Calculated properties

| Crystal | Space group | System | Method | Remark | Result |
|---|---|---|---|---|---|
| Fe4Ni15Ge | P4/mmm, no. 123 | - | r²SCAN+DMFT at 600 K with a fixed double counting | - | relative change in ρ at one-tenth of the assumed scattering rate 18 %; paramagnetic DMFT electronic thermal conductivity at 600 K 16.5 W m⁻¹ K⁻¹ |
| Sr2AuNpS5 | Cmc2_1, no. 36 | - | r2SCAN meta-GGA | - | DOS at the Fermi level 0.23 per eV per atom |
| MgNiAl | Pnma, no. 62 | - | r2SCAN meta-GGA | - | real permittivity ε′ at 633 nm -9.9; absorptive part ε2 of the complex permittivity for 633 nm light 18 |
| B1 sodium bromide | - | (210) face, a half-occupied layer of NaBr termination above NaBr | r²SCAN+rVV10 | - | outward relaxation of surface Na atoms relative to the slab center -0.13 Å; outward relaxation of surface Br atoms relative to the slab center 0.07 Å |
| GaAtBr | P1, no. 1 | - | r²SCAN shifted to the HSE06 gap + spin-orbit coupling | - | zero-frequency electronic refractive index 2.25; electronic dielectric constant 5.05; optical constant n at 589 nm 2.59; long-wavelength refractive-index anisotropy 0.199; birefringence value (Δn) at λ = 589 nm 0.319; direct optical absorption onset E_onset at 1 μm⁻¹ 1.98 eV |
| Zn4TeSe3 | P-43m, no. 215 | Se-site N, in the growth that favours it most | r²SCAN+rVV10 with HSE06 band edges | - | defect formation energy with EF halfway between the VBM and CBM 1.56 eV |
| Co3Ni2Rh2 | C2/m, no. 12 | - | r2SCAN meta-GGA | - | saturation magnetization 1.28 T; spin polarisation at the Fermi level -59 % |
| nickel tantalate (NiTa2O6) | P4_2/mnm, no. 136 | Ni-site Cr, 12.5% Cr | HSE06 hybrid DFT | doubtful: the moment doesn't fit the electron count, so bands are partly filled on this k-mesh | computed largest energy gap near the Fermi level 3.858 eV; computed energy gap between occupied and unoccupied states 0.000 eV; net spin magnetisation per cell 16.25 μ_B; highest spin moment of any atom 2.670 μ_B |